Calculated properties

Compound, Space group, Functional, Result
La8Sn2Ge, C2/m, r2SCAN, 5d-projected local density of states at the Fermi level per eV per lanthanum atom 1.09; 4f-projected local density of states at the Fermi level per eV per lanthanum atom 0.12; 5s-projected local density of states at the Fermi level per eV per tin atom 0.022; 5p-projected local density of states at the Fermi level per eV per tin atom 0.18; 4s-projected local density of states at the Fermi level per eV per germanium atom 0.023; 4p-projected local density of states at the Fermi level per eV per germanium atom 0.21
magnesium tungsten rhodium boride Mg2WRh5B2, P4/mbm, r2SCAN, 5d-projected local density of states at the Fermi level per eV per tungsten atom 0.88; 4d-projected local density of states at the Fermi level per eV per rhodium atom 0.35; 2p-projected local density of states at the Fermi level per eV per boron atom 0.11
intermetallic Ti2CuGa3, Fmmm, r2SCAN, 3d-projected local density of states at the Fermi level per eV per titanium atom 0.74; 3d-projected local density of states at the Fermi level per eV per copper atom 0.11; 4s-projected local density of states at the Fermi level per eV per gallium atom 0.011; 4p-projected local density of states at the Fermi level per eV per gallium atom 0.090
yttrium molybdenum copper carbide Y2Mo4Cu3C3, C2/c, r2SCAN, 4d-projected local density of states at the Fermi level per eV per yttrium atom 0.48; 4d-projected local density of states at the Fermi level per eV per molybdenum atom 0.83; 3d-projected local density of states at the Fermi level per eV per copper atom 0.14; 2p-projected local density of states at the Fermi level per eV per carbon atom 0.11
intermetallic BaLaPd4In2, P-6m2, r2SCAN, 5d-projected local density of states at the Fermi level per eV per barium atom 0.43; 5d-projected local density of states at the Fermi level per eV per lanthanum atom 0.63; 4f-projected local density of states at the Fermi level per eV per lanthanum atom 0.056; 4d-projected local density of states at the Fermi level per eV per palladium atom 0.17; 5s-projected local density of states at the Fermi level per eV per indium atom 0.048; 5p-projected local density of states at the Fermi level per eV per indium atom 0.55
Sc3I7Br, P3m1, r2SCAN+rVV10, 3d-projected local density of states at the Fermi level per eV per scandium atom 1.24; 5p-projected local density of states at the Fermi level per eV per iodine atom 0.033; 4p-projected local density of states at the Fermi level per eV per bromine atom 0.054
intermetallic PdPtZn, Pm, r2SCAN, 4d-projected local density of states at the Fermi level per eV per palladium atom 0.31; 5d-projected local density of states at the Fermi level per eV per platinum atom 0.52; 3d-projected local density of states at the Fermi level per eV per zinc atom 0.007